{"compound": "Zr₃Ag₂AuAl₃", "space_group": "P6̄2m", "method": "PET-MAD-S 1.6 (machine-learned potential)", "volume of the unit cell [Å³]": 167.1, "number of atoms in the cell": 9}
{"compound": "Bi₂S₂Se", "space_group": "R3m", "method": "PET-OMAD-S+D3(BJ) (machine-learned potential)", "volume of the conventional unit cell (hexagonal axes, 15 atoms) [Å³]": 372.8}
{"compound": "SrZrPd₄Si₄", "space_group": "P4mm", "method": "PBE", "unit cell volume (Z = 1) [Å³]": 175.2}
{"compound": "Ba₂Cu₂BiAs", "space_group": "Pmma", "method": "PET-MAD-S 1.6 (machine-learned potential)", "volume of the unit cell [Å³]": 335.8, "number of atoms in the cell": 12}
{"compound": "In₅NP₂As₂", "space_group": "R3m", "method": "PET-OMAD-S (machine-learned potential)", "volume of the conventional unit cell (hexagonal axes, 30 atoms) [Å³]": 732.0}
{"compound": "SnSeTe", "space_group": "P6₃mc", "method": "LDA", "volume of the conventional unit cell (6 atoms) [Å³]": 164.5}
{"compound": "GeSeS₂", "space_group": "P2₁2₁2₁", "method": "r2SCAN", "cell volume (16 atoms) [Å³]": 420.3}
{"compound": "LaIrSbO", "space_group": "P4/nmm", "method": "PBEsol", "cell volume (Z = 2) [Å³]": 155.0}
{"compound": "LiNaNb2O6", "space_group": "Pmm2", "method": "r2SCAN", "unit-cell volume (10 atoms) [Å³]": 125.5}
{"compound": "tetragonal CaWO₄", "method": "r2SCAN+rVV10", "volume of the unit cell (Z = 4) [Å³]": 306.7}
{"compound": "Cs₂SeS₂", "space_group": "Cmc2₁", "method": "r2SCAN", "unit-cell volume [Å³]": 716.0, "number of formula units Z": 4}
{"compound": "Zn₃P₂", "space_group": "Ia3̄", "method": "r2SCAN", "volume of the unit cell (80 atoms) [Å³]": 1460}
{"compound": "AlAsO4", "space_group": "P3121", "method": "r2SCAN+rVV10", "cell volume V (18 atoms) [Å³]": 239.8}
{"compound": "ScNbSi", "space_group": "P4/nmm", "method": "r2SCAN", "cell volume V (Z = 2) [Å³]": 111.8}
{"compound": "CsCl-type ScMg", "method": "LDA", "unit cell volume (Z = 1) [Å³]": 43.30, "volume per atom [Å³]": 21.65}
{"compound": "ZnAl₂Se₄", "space_group": "Fd3̄m", "method": "HSE06", "volume of the unit cell (Z = 8) [Å³]": 1189, "volume per atom [Å³]": 21.23}